formula, case, theory, mean U by linear response [eV], mean V to the ligands by linear response [eV], d share of the valence-band top by PBEsol+U+V [%]
orthorhombic lanthanum vanadite, element: V, PBEsol+U+V, 6.02, 0.96, 49